With r²SCAN+rVV10, we obtain for α-Al$_{11}$La$_{3}$ a net magnetization of 0.00 μ_B/atom. With HSE06+D3, we obtain for tetragonal GaHF$_{2}$ (I4mm) a net magnetization of 0.00 μ_B/atom.